Rb₂Cu₂ThTe₄ (space group C2/m); r2SCAN+rVV10; ratio of bulk modulus to shear modulus: 1.95; longitudinal wave velocity: 2.98 km/s; transverse wave speed cT: 1.64 km/s; average speed of sound: 1.83 km/s; θD: 172 K; lower limit of lattice thermal conductivity: 0.35 W/m·K
Li2MgTl (space group Fm-3m); DFT (r2SCAN) (remark: metallic, and in good metals electrons carry most of the heat); ratio of bulk modulus to shear modulus: 1.49; longitudinal wave velocity: 3.28 km/s; transverse wave speed cT: 1.95 km/s; average speed of sound: 2.16 km/s; θD: 242 K; lower limit of lattice thermal conductivity: 0.57 W/m·K
SnAs3 (space group R-3m); DFT (r2SCAN) (remark: metallic, and in good metals electrons carry most of the heat); ratio of bulk modulus to shear modulus: 1.77; longitudinal wave velocity: 3.61 km/s; transverse wave speed cT: 2.05 km/s; average speed of sound: 2.28 km/s; θD: 234 K; lower limit of lattice thermal conductivity: 0.51 W/m·K
Mg2Al3TiS8 (space group R-3m); DFT (r2SCAN); ratio of bulk modulus to shear modulus: 2.63; longitudinal wave velocity: 6.94 km/s; transverse wave speed cT: 3.49 km/s; average speed of sound: 3.91 km/s; θD: 435 K; lower limit of lattice thermal conductivity: 1.1 W/m·K
Mg₂NiSi₂ (space group C2/m); DFT (r2SCAN) (remark: metallic, and in good metals electrons carry most of the heat); ratio of bulk modulus to shear modulus: 2.16; longitudinal wave velocity: 6.72 km/s; transverse wave speed cT: 3.59 km/s; average speed of sound: 4.01 km/s; θD: 477 K; lower limit of lattice thermal conductivity: 1.2 W/m·K
Y3CuSnS7 (space group P63); DFT (r2SCAN); ratio of bulk modulus to shear modulus: 2.09; longitudinal wave velocity: 4.91 km/s; transverse wave speed cT: 2.65 km/s; average speed of sound: 2.96 km/s; θD: 317 K; lower limit of lattice thermal conductivity: 0.74 W/m·K
BaCaMgBi₂ (space group Cmc2₁); r2SCAN+rVV10; ratio of bulk modulus to shear modulus: 1.50; longitudinal wave velocity: 3.31 km/s; transverse wave speed cT: 1.96 km/s; average speed of sound: 2.18 km/s; θD: 199 K; lower limit of lattice thermal conductivity: 0.38 W/m·K
NbMoB₃ (space group Cmcm); DFT (r2SCAN) (remark: metallic, and in good metals electrons carry most of the heat); ratio of bulk modulus to shear modulus: 1.41; longitudinal wave velocity: 8.85 km/s; transverse wave speed cT: 5.34 km/s; average speed of sound: 5.91 km/s; θD: 826 K; lower limit of lattice thermal conductivity: 2.4 W/m·K